HSE06 predicts that Ga2 La1 Y1 [P4/mmm] has a Debye temperature from elastic constants of 274.2 K. GW (G0W0@PBE) predicts that Ba1 Bi1 Na1 O6 Ti1 [F-43m] ((001) in-plane biaxial strain of -1%) has a calculated energy gap of 2.6 eV. r²SCAN shifted to the HSE06 gap predicts that magnesium cyanamide [P63/mmc] has a long-wavelength limit of the optical refractive index n∞ of 1.86, an electronic contribution to the dielectric constant of 3.47, a n(589 nm) of 1.90, a long-wavelength birefringence of 0.683, a birefringence at 589 nm of 0.732 and an Abbe no. of 39. r²SCAN+U predicts that Dy2Cu(SO4)2(TeO3)2 [P-1] has a first-neighbor distance r(S–O) of 1.46 Å, a first-neighbor distance r(Te–O) of 1.88 Å, a first-neighbor distance r(Cu–O) of 1.94 Å and a first-neighbor distance r(Dy–O) of 2.27 Å. r²SCAN+U+rVV10 predicts that Br4 Mn1 Rb1 Tl1 [P21/m] has a spacing between the uppermost valence band and the next one of like spin of 0.00 eV. PBEsol predicts that RhPdZnGa [Cmm2] has a calculated energy gap of 0.0 eV. r2SCAN gives Cs2 Mg1 S4 Sn1 [I-42m] (remark: without LO-TO splitting) a top zone-centre optical mode of 359 cm⁻¹. PBEsol predicts that La1 Y4 [I4/m] has a density of states N(E) averaged over approximately EF ± 0.2 eV of 1.579 states/eV per atom, a Hill shear modulus of 22.30 GPa, an E_Hill of 56.21 GPa, a total energy with respect to the R-3m structure of 12.55 meV per atom, a ν_VRH of 0.260 and a polycrystalline longitudinal sound velocity of 3.645 km/s.